Formula & Symmetry & System & Theory & n at 589 nm (for ħω < direct E$_{g}$) & Δn at 589 nm (for hν < direct E$_{g}$) \\
\hline
Cs2RuO4 & Pnma & gap: HSE06, wavelength: 589, thickness: 200 & r2SCAN with independent particles and HSE06's gap, at 589 nm & 1.91 & 0.034 \\